First-principles data

nickel monosilicide/germanium(111) Schottky contact by r2SCAN with HSE06 band edges → electron barrier 0.58 eV, hole barrier 0.07 eV
cubic tantalum nitride (100)/hexagonal lanthanum fluoride selenide (0001) by r2SCAN+rVV10 with HSE06 band edges (remark: this method failed a lab check: a barrier's change between two metals on one substrate) → electron barrier -0.18 eV, hole barrier 2.62 eV
monolayer antimonene/tantalum(110) by r2SCAN+rVV10 with HSE06 band edges (remark: this method failed a lab check: a barrier's change between two contacts, against spectra) → electron barrier 0.789 eV, hole barrier 0.681 eV
ScIr2/aluminum nitride (000-1) Schottky contact by r2SCAN with HSE06 band edges (remark: this method failed its lab check) → electron barrier 2.04 eV, hole barrier 3.57 eV
orthorhombic dicobalt silicide (100)/monoclinic PbTi3O7(101) by r2SCAN+rVV10 with HSE06 band edges (remark: this method failed a lab check: a barrier's change between two metals on one substrate) → electron barrier 0.828 eV, hole barrier 2.46 eV
Zr3In/c-BN(110) Schottky contact by r2SCAN with HSE06 band edges (remark: this method failed its lab check) → electron barrier 3.46 eV, hole barrier 2.33 eV
I4/mcm Ta2B(001) on P4/nmm AgLaOS(001) by r2SCAN+rVV10 with HSE06 band edges (remark: this method failed a lab check: a barrier's change between two metals on one substrate) → electron barrier 0.88 eV, hole barrier 1.51 eV
bcc molybdenum(110)/tetragonal magnesium fluoride (100) by r2SCAN+rVV10 with HSE06 band edges (remark: this method failed a lab check: a barrier's change between two metals on one substrate) → electron barrier 2.79 eV, hole barrier 6.84 eV
cubic iridium(110)/rhombohedral lanthanum aluminate (10-14) by r2SCAN+rVV10 with HSE06 band edges (remark: this method failed a lab check: a barrier's change between two metals on one substrate) → electron barrier 2.28 eV, hole barrier 2.97 eV
α-Ga(111)/rhombohedral aluminum fluoride (11-20) by r2SCAN+rVV10 with HSE06 band edges (remark: this method failed a lab check: a barrier's change between two metals on one substrate) → electron barrier 2.43 eV, hole barrier 8.32 eV
Y5Si3 on Si(111), with segregated Pt by r2SCAN with HSE06 band edges (remark: this method failed its lab check) → electron barrier 0.27 eV, hole barrier 0.85 eV
CoAl(110) on YF3(010) (β-YF3 structure) by r2SCAN+rVV10 with HSE06 band edges → electron barrier 3.77 eV
P0.7Y0.3O2.2/gallium nitride heterojunction by r2SCAN with hybrid band edges (remark: a learned potential made the glass; this method failed a lab check: barrier for electrons) → electron barrier 3.871 eV
cubic iridium(100)/cubic magnesium sulfide (100) by r2SCAN+rVV10 with HSE06 band edges (remark: this method failed a lab check: a barrier's change between two metals on one substrate) → electron barrier 1.21 eV, hole barrier 2.62 eV
dinickel silicide/zinc oxide (000-1) Schottky contact by r2SCAN with HSE06 band edges (remark: this method failed its lab check) → electron barrier 0.29 eV, hole barrier 2.21 eV
tetragonal Mn2Au(001)/rhombohedral silver indium oxide (01-12) by r2SCAN+rVV10 with HSE06 band edges (remark: this method failed a lab check: a barrier's change between two metals on one substrate) → electron barrier -0.06 eV, hole barrier 1.67 eV
zirconium monosilicide/silicon(001) Schottky contact, with C segregated at the interface by r2SCAN with HSE06 band edges (remark: this method failed its lab check) → electron barrier 0.46 eV, hole barrier 0.65 eV
gallium(010)–BaO-terminated barium zirconate (001) (cubic perovskite structure) interface by r2SCAN+rVV10 with HSE06 band edges → electron barrier 0.72 eV
Al0.5B0.5O0.33N0.78/silicon heterojunction by r2SCAN with hybrid band edges (remark: a learned potential made the glass; this method failed its lab check) → electron barrier 2.005 eV, hole barrier 2.148 eV
silver/indium arsenide (110) Schottky contact by r2SCAN with HSE06 band edges (remark: this method failed a lab check: a barrier's change between two contacts on one III–V crystal; this method failed a lab check: a barrier's change between two nitrides or other such compounds on Si or Ge) → electron barrier -0.31 eV, hole barrier 0.55 eV
hexagonal YCu5(0001)/c-BN(111)B by r2SCAN+rVV10 with HSE06 band edges (remark: this method failed a lab check: a barrier's change between two metals on one substrate) → electron barrier 5.02 eV, hole barrier 0.776 eV
niobium/indium phosphide (110) Schottky contact by r2SCAN with HSE06 band edges (remark: this method failed a lab check: a barrier's change between two contacts on one III–V crystal; this method failed a lab check: a barrier's change between two nitrides or other such compounds on Si or Ge) → electron barrier 0.436 eV, hole barrier 0.900 eV
titanium monosilicide/germanium(111) Schottky contact by r2SCAN with HSE06 band edges → electron barrier 0.40 eV, hole barrier 0.26 eV
tetragonal dititanium nitride (210)/cubic aluminum arsenide (110) by r2SCAN+rVV10 with HSE06 band edges (remark: this method failed a lab check: a barrier's change between two metals on one substrate) → electron barrier 0.68 eV, hole barrier 1.30 eV